Calculated properties

Formula & Symmetry & System & Method & Remark & Result \\
\hline
Pt2AuZn & P4/mmm, No. 123 & - & DFT (r2SCAN) & - & permittivity at 633 nm (ε1) -4.1; permittivity at 633 nm (ε2) 17 \\
Li2PtH2 & Immm, No. 71 & valence-band holes & HSE06 + spin-orbit coupling & - & Seebeck coefficient at 600 K (doping 1e+18 per cm³) 11 μV/K; Seebeck coefficient at 600 K (doping 1e+19 per cm³) 11 μV/K; Seebeck coefficient at 600 K (doping 1e+20 per cm³) 11 μV/K; Seebeck coefficient at 600 K (doping 1e+21 per cm³) 6 μV/K \\
CaAl4Se7 & Pmn21, No. 31 & - & r2SCAN+rVV10 & - & electron density of states mass 0.53 m_e; effective density of conduction states at 300 K 9.6e+18 per cm³; distance to the next conduction band 0.11 eV; hole mass 2.2 m_e; hole density of states mass 4.4 m_e; effective density of valence states at 300 K 2.3e+20 per cm³ \\
Na2LaBiS4 & P2/m & +0.5% uniaxial strain along [100] & DFT (PBEsol) & - & lowest optical phonon at the zone centre (negative if imaginary) 54.33 cm⁻¹; mean electronic relative permittivity 6.659; long-wavelength refractive index (mean over directions) 2.580 \\
YbPdGa & Pnma, No. 62 & (100) surface, Yb-terminated, with Ga beneath & DFT (r2SCAN) & - & tensile surface stress averaged over directions 1.0 N/m \\
Ag2Si3 & P-3m1 & on the lattice of Pt2Si3 & hybrid DFT (HSE06) & - & computed band gap 0.00 eV \\
ZrAgInAl & Pmmm, No. 47 & constrained to the ZrZnInAl lattice & DFT (PBEsol) & - & density of states within about 0.2 eV of the Fermi level 0.375 states/eV per atom; mean Fermi velocity 5.825 10⁵ m/s; Drude plasma energy (mean over directions) 4.686 eV; resistivity times mean free path, ρλ (mean over directions) 16.01 10⁻¹⁶ Ω m² \\
La3NbO7 & Cmcm & O vacancy, site 16h at 0.12 0.31 0.53, in the growth that favours it most & r2SCAN with HSE06 band edges & further charges may be stable; The perfect crystal gains by a distortion that a defect or a carrier set off in another calculation, so it is probably unstable at 0 K, and these numbers are for the undistorted form & formation energy with Fermi level at valence band top (charge +2) -6.69 eV; formation energy with Fermi level at valence band top (charge +1) -3.06 eV \\
minrecordite CaZn(CO3)2 & - & Va_O & DD-RSH-CAM & - & transition level above valence band (-1/-2) 8.22 eV; transition level below conduction band (-1/-2) 0.75 eV \\
GaAl3N3P & Amm2, No. 38 & P = 3 GPa & HSE12s & - & volume 12.4 Å³ per atom \\
Sr2Pd3Sb & R-3m, No. 166 & 121Sb Mössbauer effect & DFT (r2SCAN) & - & isomer shift against InSb (Sb) 1.68 mm/s; quadrupole coupling (Sb) -7.01 mm/s; field gradient Vzz (Sb) 16.0 ×10²¹ V/m²; field gradient's asymmetry (Sb) 0.00 \\
LuAs2P & Pm, No. 6 & - & WC & - & density of states within about 0.2 eV of the Fermi level 0.096 states/eV per atom \\
Cu2FeSnS4 & I-42m & - & DFT (r2SCAN) & - & net magnetic moment 0.00 μB per atom \\
Sr2Pb2EuCu3O8 & P4/mmm & - & r2SCAN+U & - & electrons per atom (filled shells, Eu 4f) 6.3; band centre from the valence band top (filled shells, Eu 4f) -1.40 eV; electrons per atom (filled shells, Cu 3d) 9.3; band centre from the valence band top (filled shells, Cu 3d) -3.58 eV; electrons per atom (filled shells, O 2p) 5.1; band centre from the valence band top (filled shells, O 2p) -2.86 eV \\
C13H18ClNO & P-1, No. 2 & - & r2SCAN+rVV10 & - & mean electron effective mass 5.20 electron masses \\
C18H14CuN8O8S2 & P-1, No. 2 & - & r2SCAN + spin-orbit coupling & - & orbital moments (spins along [1 −0.99 0.44], Cu) 0.021 μB; orbital moments (spins along [1 0.93 0.18], Cu) 0.025 μB \\
SrMnInCl5 & C2/c, No. 15 & - & r2SCAN+U+rVV10 & - & volume 31.1 Å³ per atom \\
LaAu2GaAl4 & P4/nmm, No. 129 & - & DFT (r2SCAN) & - & elastic constant (C11) 160 GPa; elastic constant (C12) 72.3 GPa; elastic constant (C13) 70.7 GPa; elastic constant (C33) 172 GPa; elastic constant (C44) 62.2 GPa; elastic constant (C66) 77.5 GPa \\
Cs3PrPm2S6 & C2/m & - & r2SCAN+rVV10 shifted to the HSE06 gap & 4f levels left out & onset of direct absorption at 1 per μm 3.40 eV; computed onset above band gap 0.40 eV; onset of direct absorption at 10 per μm 3.56 eV; direct absorption at 589 nm 0.00 per μm; efficiency of an ideal solar cell 0.5 μm thick by direct absorption 1.5 % \\
RbAg3S2 & C2/m & - & hybrid DFT (HSE06) & - & computed band gap 1.15 eV \\
Mg5In2Sn & I4/mmm, No. 139 & - & DFT (r2SCAN) & - & states at the Fermi level per eV per atom of its element (In 5s) 0.11; states at the Fermi level per eV per atom of its element (In 5p) 0.45; states at the Fermi level per eV per atom of its element (Sn 5s) 0.055; states at the Fermi level per eV per atom of its element (Sn 5p) 0.31 \\
Sn2PoS6 & P-31m, No. 162 & - & r2SCAN+rVV10 shifted to the HSE06 gap & - & refractive index at long wavelengths 3.01; electronic permittivity 9.05; refractive index at 589 nm 3.46; birefringence at long wavelengths 0.305; birefringence at 589 nm 0.464; onset of direct absorption at 1 per μm 2.52 eV \\
akimotoite (magnesium metasilicate) & - & Si_Mg & DD-RSH-CAM & - & transition level above valence band (-1/-2) 9.04 eV; transition level below conduction band (-1/-2) 1.16 eV \\
Mg2InPN4 & Pmn21, No. 31 & Al_Mg, assuming phase equilibrium with the bulk decomposition products & r2SCAN with HSE06 band edges & - & formation energy with Fermi level in mid gap -0.41 eV \\
NpAlGa & P3m1 & - & DFT (PBEsol) & - & net magnetic moment 1.18 μB per atom \\
Ra2OCl2 & Ibam, No. 72 & - & r2SCAN+rVV10 & - & computed least direct gap with spin-orbit coupling 3.36 eV \\
CaNiPd3O8 & R-3m, No. 166 & - & r2SCAN+U & - & mean spins with what they induce (Ni) 2 μB \\
Ag4Bi2O5 & Pnna, No. 52 & - & DFT (r2SCAN) & - & shear modulus 18.3 GPa; Young's modulus 47.8 GPa; Poisson ratio 0.31; density 8.48 g/cm³; hydrostatic bulk modulus 39.4 GPa; universal anisotropy index 0.77 \\
WCoB & P21/m, No. 11 & - & DFT (r2SCAN) & - & interband ε2 (3 eV) 21; interband ε2 (5 eV) 12 \\
CdZnSe2 & P3m1, No. 156 & n-type conduction & r2SCAN + spin-orbit coupling & - & Seebeck coefficient at 600 K (doping 1e+18 per cm³) -311 μV/K; Seebeck coefficient at 600 K (doping 1e+19 per cm³) -137 μV/K; Seebeck coefficient at 600 K (doping 1e+20 per cm³) -42 μV/K \\
1T-zirconium ditelluride & - & - & rVV10 & - & density of states within about 0.2 eV of the Fermi level 0.318 states/eV per atom; mean Fermi velocity 4.191 10⁵ m/s \\
Ba6Bi2AsN & P21/c, No. 14 & - & hybrid DFT (HSE06) & - & computed band gap 1.12 eV \\